First-principles data

According to DFT (r2SCAN), Sm3RuO7 (space group Amm2) has an isochoric heat capacity (50 K) of 42 J/(mol K), an isochoric heat capacity (100 K) of 98 J/(mol K), an isochoric heat capacity (200 K) of 178 J/(mol K), an isochoric heat capacity (298 K) of 219 J/(mol K), an isochoric heat capacity (600 K) of 257 J/(mol K) and an isochoric heat capacity (1000 K) of 268 J/(mol K). According to DFT (r2SCAN), CaCu(AsO$_4$)(OH) (space group #19) has an isochoric heat capacity (50 K) of 23.4 J/(mol K), an isochoric heat capacity (100 K) of 68.4 J/(mol K), an isochoric heat capacity (200 K) of 124.2 J/(mol K), an isochoric heat capacity (298 K) of 154.8 J/(mol K), an isochoric heat capacity (600 K) of 194.4 J/(mol K) and an isochoric heat capacity (1000 K) of 208.8 J/(mol K). According to r2SCAN+U, FeTaO$_4$ (space group #13) has an isochoric heat capacity (50 K) of 13.2 J/(mol K), an isochoric heat capacity (100 K) of 40.8 J/(mol K), an isochoric heat capacity (200 K) of 87.0 J/(mol K), an isochoric heat capacity (298 K) of 112.2 J/(mol K), an isochoric heat capacity (600 K) of 138.0 J/(mol K) and an isochoric heat capacity (1000 K) of 145.2 J/(mol K). At the r2SCAN+rVV10 level, Sr$_3$Sb$_2$O (space group #63) shows an isochoric heat capacity (50 K) of 67.8 J/(mol K), an isochoric heat capacity (100 K) of 107.4 J/(mol K), an isochoric heat capacity (200 K) of 133.2 J/(mol K), an isochoric heat capacity (298 K) of 141.0 J/(mol K), an isochoric heat capacity (600 K) of 147.6 J/(mol K) and an isochoric heat capacity (1000 K) of 148.8 J/(mol K). According to DFT (r2SCAN), Ga7AlO12 (space group P-1) has an isochoric heat capacity (50 K) of 34 J/(mol K), an isochoric heat capacity (100 K) of 124 J/(mol K), an isochoric heat capacity (200 K) of 272 J/(mol K), an isochoric heat capacity (298 K) of 358 J/(mol K), an isochoric heat capacity (600 K) of 454 J/(mol K) and an isochoric heat capacity (1000 K) of 482 J/(mol K). According to DFT (r2SCAN), Ca$_2$PF (space group #59) has an isochoric heat capacity (50 K) of 15.6 J/(mol K), an isochoric heat capacity (100 K) of 50.8 J/(mol K), an isochoric heat capacity (200 K) of 82.0 J/(mol K), an isochoric heat capacity (298 K) of 90.8 J/(mol K), an isochoric heat capacity (600 K) of 97.6 J/(mol K) and an isochoric heat capacity (1000 K) of 98.8 J/(mol K). According to r2SCAN+U, Y2Cr2O7 (space group I41/a) has an isochoric heat capacity (50 K) of 30 J/(mol K), an isochoric heat capacity (100 K) of 79 J/(mol K), an isochoric heat capacity (200 K) of 164 J/(mol K), an isochoric heat capacity (298 K) of 210 J/(mol K), an isochoric heat capacity (600 K) of 255 J/(mol K) and an isochoric heat capacity (1000 K) of 267 J/(mol K). At the DFT (r2SCAN) level, hexagonal Nd(OH)$_3$ shows an isochoric heat capacity (50 K) of 14.7 J/(mol K), an isochoric heat capacity (100 K) of 44.1 J/(mol K), an isochoric heat capacity (200 K) of 88.9 J/(mol K), an isochoric heat capacity (298 K) of 112.7 J/(mol K), an isochoric heat capacity (600 K) of 138.6 J/(mol K) and an isochoric heat capacity (1000 K) of 148.4 J/(mol K). As measured, Ni2P (P-62m) has a heat capacity of 64.81 J/(mol K) (298 K). According to DFT (r2SCAN), Ni$_2$P (space group #189) has an isochoric heat capacity (50 K) of 15.0 J/(mol K), an isochoric heat capacity (100 K) of 37.8 J/(mol K), an isochoric heat capacity (200 K) of 59.4 J/(mol K), an isochoric heat capacity (298 K) of 66.9 J/(mol K), an isochoric heat capacity (600 K) of 72.6 J/(mol K) and an isochoric heat capacity (1000 K) of 74.1 J/(mol K). At the DFT (r2SCAN) level, GdP$_5$ (space group #11) shows an isochoric heat capacity (50 K) of 27.6 J/(mol K), an isochoric heat capacity (100 K) of 64.2 J/(mol K), an isochoric heat capacity (200 K) of 108.6 J/(mol K), an isochoric heat capacity (298 K) of 127.2 J/(mol K), an isochoric heat capacity (600 K) of 143.4 J/(mol K) and an isochoric heat capacity (1000 K) of 147.6 J/(mol K). At the r2SCAN+U level, Na$_2$UO$_2$(BO$_3$) (space group #63) shows an isochoric heat capacity (50 K) of 40.5 J/(mol K), an isochoric heat capacity (100 K) of 90.9 J/(mol K), an isochoric heat capacity (200 K) of 142.2 J/(mol K), an isochoric heat capacity (298 K) of 167.4 J/(mol K), an isochoric heat capacity (600 K) of 201.6 J/(mol K) and an isochoric heat capacity (1000 K) of 215.1 J/(mol K). At the DFT (r2SCAN) level, Ca2LaRuO6 (space group Pc) shows an isochoric heat capacity (50 K) of 32 J/(mol K), an isochoric heat capacity (100 K) of 87 J/(mol K), an isochoric heat capacity (200 K) of 163 J/(mol K), an isochoric heat capacity (298 K) of 200 J/(mol K), an isochoric heat capacity (600 K) of 235 J/(mol K) and an isochoric heat capacity (1000 K) of 244 J/(mol K). At the DFT (r2SCAN) level, half-Heusler ZrNiBi shows an isochoric heat capacity (50 K) of 30.0 J/(mol K), an isochoric heat capacity (100 K) of 55.8 J/(mol K), an isochoric heat capacity (200 K) of 69.0 J/(mol K), an isochoric heat capacity (298 K) of 72.3 J/(mol K), an isochoric heat capacity (600 K) of 74.1 J/(mol K) and an isochoric heat capacity (1000 K) of 74.7 J/(mol K). According to DFT (r2SCAN), LaCuMgS3 (space group P21/m) has an isochoric heat capacity (50 K) of 36.0 J/(mol K), an isochoric heat capacity (100 K) of 85.8 J/(mol K), an isochoric heat capacity (200 K) of 126.6 J/(mol K), an isochoric heat capacity (298 K) of 138.6 J/(mol K), an isochoric heat capacity (600 K) of 147.0 J/(mol K) and an isochoric heat capacity (1000 K) of 148.8 J/(mol K). According to DFT (r2SCAN), NbFe6Ge6 (space group P6/mmm) has an isochoric heat capacity (50 K) of 61 J/(mol K), an isochoric heat capacity (100 K) of 181 J/(mol K), an isochoric heat capacity (200 K) of 274 J/(mol K), an isochoric heat capacity (298 K) of 300 J/(mol K), an isochoric heat capacity (600 K) of 318 J/(mol K) and an isochoric heat capacity (1000 K) of 322 J/(mol K). According to DFT (r2SCAN), beta-Hf$_2$O(PO$_4$)$_2$ has an isochoric heat capacity (50 K) of 31 J/(mol K), an isochoric heat capacity (100 K) of 92 J/(mol K), an isochoric heat capacity (200 K) of 170 J/(mol K), an isochoric heat capacity (298 K) of 216 J/(mol K), an isochoric heat capacity (600 K) of 281 J/(mol K) and an isochoric heat capacity (1000 K) of 307 J/(mol K).